DFT results

Within r2SCAN, RhMnTi4 (P4/mmm) is found to have a molecular-field ordering temperature of 542 K, a θCW of 517 K and a spin-wave bandwidth of 394 meV.
La2MgTcO6 (C2/m) was studied in r2SCAN, where its molecular-field ordering temperature equals 47 K and its θCW equals -85 K.
OsUTlO6 (Imma) was studied in r2SCAN, where its molecular-field ordering temperature equals 689 K, its θCW equals -540 K, its spin-wave bandwidth equals 174 meV and its maximum magnon velocity equals 98 km s⁻¹.
Within r2SCAN, Hg2LiCs3F9 (P-3m1) is found to have a molecular-field ordering temperature of 287 K, a θCW of 262 K and a spin-wave bandwidth of 1190 meV.
Ir2MnZr3 (P4/mmm) was studied in r2SCAN, where its molecular-field ordering temperature equals 1330 K, its θCW equals 1290 K and its spin-wave bandwidth equals 418 meV.
NiCuLa2O6 (R-3) was studied in r2SCAN, where its molecular-field ordering temperature equals 463 K and its spin-wave bandwidth equals 643 meV.
Within r2SCAN, Fe2La2C3 (C2/m) (remark: The state that began with all its spins parallel has lost its moments, and lies 112 meV per spin above this order in r2SCAN, which is far less than parallel spins do in the model. So its spins don't follow the model, and none of these values can be relied on) is found to have a molecular-field ordering temperature of 880 K, a θCW of -1430 K, a spin-wave bandwidth of 275 meV and a maximum magnon velocity of 120 km s⁻¹.
KBeVTe3 (P21/m) was studied in r2SCAN+rVV10, where its molecular-field ordering temperature equals 1090 K, its θCW equals 1090 K and its spin-wave bandwidth equals 438 meV.
Within r2SCAN+U, K3CrP2O8 (C2/m) is found to have a molecular-field ordering temperature of 11 K, a θCW of -11 K, a spin-wave bandwidth of 1.9 meV and a maximum magnon velocity of 1.5 km s⁻¹.
Within r2SCAN, Sr7Ir4O19 (P-1) is found to have a molecular-field ordering temperature of 265 K, a θCW of -284 K, a spin-wave bandwidth of 59 meV and a maximum magnon velocity of 21 km s⁻¹.
Within r2SCAN, YScSb (P4/nmm) is found to have a molecular-field ordering temperature of 155 K, a θCW of 155 K and a spin-wave bandwidth of 659 meV.
Li3MnO2F2 (Cmmm) was studied in r2SCAN, where its molecular-field ordering temperature equals 258 K, its θCW equals -270 K, its spin-wave bandwidth equals 33 meV and its maximum magnon velocity equals 14 km s⁻¹.
ScTi2ZnN (P4/mmm) was studied in r2SCAN, where its molecular-field ordering temperature equals 71 K.
Cu2YLa3O8 (P4mm) was studied in r2SCAN, where its molecular-field ordering temperature equals 342 K, its θCW equals -326 K, its spin-wave bandwidth equals 496 meV and its maximum magnon velocity equals 120 km s⁻¹.
PtSc5 (C2/m) was studied in r2SCAN, where its molecular-field ordering temperature equals 323 K, its θCW equals 323 K and its spin-wave bandwidth equals 276 meV.
PdCoLa2N (P4/mmm) was studied in r2SCAN, where its molecular-field ordering temperature equals 746 K, its θCW equals 411 K, its spin-wave bandwidth equals 770 meV and its maximum magnon velocity equals 66 km s⁻¹.